LiCeSn2 [Cmcm] by DFT-r2SCAN → mean Bader basin volume V_Bader of Li 3.3 Å³, mean Bader basin volume V_Bader of Ce 25.0 Å³, mean Bader basin volume V_Bader of Sn 35.4 Å³
MgRh3In2 [P-3m1] by MACE-MPA-0 (machine-learned potential) → formation energy per atom -0.53 eV per atom
B2 CoGa, +1% equibiaxial strain in (111) by DFT-HSE06 → min. optical phonon freq. at Γ (imag. as negative) 226.0 cm^-1
Au2SbS2 [C2/m], conduction-band electrons by r2SCAN+SOC (remark: The undoped crystal's own electrons and holes change the coefficient by 10 μV/K or more up to 10¹⁹ per cm³ at 900 K, and the second set's often at heavier doping and lower temperature too. Those values hang on the gap, and on giving electrons and holes the same relaxation time. r2SCAN usually makes a gap too narrow. HSE06 gives these bands a gap of 1.18 eV) → S (300 K, doping 1e+18 cm⁻³) -483 μV/K, S (300 K, doping 1e+19 cm⁻³) -286 μV/K, S (300 K, doping 1e+20 cm⁻³) -97 μV/K
NiPd7Al8 [Cm] by DFT-HSE06 → electronic density of states near the Fermi level (within about 0.4 eV) 0.318 states/eV per atom
Hf0.6Ti0.27La0.13O1.94 glass by r2SCAN with HSE06's shift (remark: a learned potential made the glass) → calculated E_g (Tauc) 4.429 eV, refractive index at 633 nm 2.144
ilmenite-type MnSnO3 by r2SCAN+U → bulk modulus K 159 GPa; vs lab value: MnSnO3 (perovskite structure, Pnma): bulk modulus 196 GPa (powder, isothermal, zero-pressure value from 7-20 GPa data, derivative assumed 4, static compression)
SrZrN2 [R-3m] by AMSET without the carriers' screening of phonons (r2SCAN's bands fitted to HSE06's, with spin-orbit coupling) → fraction of hole scattering due to polar phonons in the pure crystal at 600 K 98 %, ratio of the maximum p-type power factor along the best axis to the worst-axis power factor at the same carrier concentration (AMSET, 600 K) 1.2, (S²σ)_max for hole doping along the highest-PF axis (AMSET, T = 600 K) 8.7 μW/(cm K²), p-type conductivity at p = 10¹⁹ cm⁻³ and 600 K (AMSET) 28 S/cm, hole mobility at p = 10¹⁹ cm⁻³ and 600 K (AMSET) 18 cm² V⁻¹ s⁻¹
(10-10) Rb3W2Cl9 surface [P63/mmc], a half-occupied layer of RbCl termination above 2 Cl by r2SCAN+U+rVV10 → surface relaxation Δz of the outer Rb atoms (relative to the slab center, outward positive) -0.24 angstrom, surface relaxation Δz of the outer Cl atoms (relative to the slab center, outward positive) 0.00 angstrom
Si2(CN2)N2 [Aea2], interstitial W, in equilibrium with the phases into which the crystal would decompose by r2SCAN with HSE06 band edges (remark: further charges may be stable) → ΔE_f(q = +4) with the Fermi energy at the VBM 2.05 eV, ΔE_f(q = +3) with the Fermi energy at the VBM 1.60 eV, ΔE_f(q = +2) with the Fermi energy at the VBM 1.95 eV, ΔE_f(q = +1) with the Fermi energy at the VBM 3.04 eV, ΔE_f(q = 0) with the Fermi energy at the VBM 4.96 eV, ΔE_f(q = -1) with the Fermi energy at the VBM 9.01 eV
Pb3Cu3(PO4)4 [C2/c] by r2SCAN+U → average net Bader charge per Pb atom 1.55 e, average net Bader charge per Cu atom 1.31 e, average net Bader charge per P atom 3.86 e, average net Bader charge per O atom -1.50 e
CaNiH3BP2O10 [C2/c] by r2SCAN+U → convex hull distance ΔE_hull 0.0 meV atom⁻¹, calculated density 3.16 g/cm^3
HgCd2SeS2 [Cmc21], (100) surface by HSE06, as a correction to r2SCAN+rVV10 → surface HSE06 ionization potential 6.34 eV, surface HSE06 electron affinity 4.95 eV
Y7Ni5In6Ge3 [P-6] by DFT-r2SCAN → elastic stiffness C11 149 GPa, elastic stiffness C12 52.5 GPa, elastic stiffness C13 67.9 GPa, elastic stiffness C33 119 GPa, elastic stiffness C44 62.5 GPa
C4H5CoN9 [P21/c] by r2SCAN+rVV10 → convex hull distance ΔE_hull 290 meV atom⁻¹, cohesive energy E_c 4.64 eV per atom, calculated density 2.03 g/cm^3
K4HfO4 [P-1] by DFT-r2SCAN → electron effective mass m* 0.54 m_0
L12 CrPt3 [Pm-3m] by r2SCAN+SOC → electronic density of states near the Fermi level (within about 0.2 eV) 1.196 states/eV per atom, highest spin moment of any atom 3.214 μ_B, max. abs. orbital moment on a single atom 0.151 μ_B; vs lab value: ordered moment 2.22 μB (for Cr, 300 K, ordered alloy)
Ca2BiO2(AsO4) [Cmc21] by DFT-r2SCAN → highest LO frequency of the IR-active modes 854 cm^-1
AgCd2GaS4 [I-42m] by DFT-r2SCAN (remark: signs depend on the cell's orientation) → second-order non-linear optical coefficient d14 -13.0 pm/V
Li4HfGeO6 [C2] by DFT-r2SCAN → electron DOS effective mass 0.75 m_0, effective DOS N_c (T = 300 K) 1.6e+19 cm⁻³, ΔE to next CB 2.04 eV, effective mass of a hole (m*_h) 2.9 m_0, density-of-states mass m_d* for holes 7.4 m_0, N_v at 300 K 5.1e+20 cm⁻³
Hf2Fe [Fd-3m] by DFT-r2SCAN → elastic stiffness C11 194 GPa, elastic stiffness C12 86.6 GPa, elastic stiffness C44 54.6 GPa
rock-salt InSe [Fm-3m] by DFT-r2SCAN → ε″ (interband, 3 eV) 18, ε″ (interband, 5 eV) 7.2
CsTe4 [P21/c] by r2SCAN+rVV10 → calculated band gap 0.62 eV
Ag (111) on top of Hf-ended SrHfO3 (010) by r2SCAN+rVV10 → vertical distance across the interface 2.46 angstrom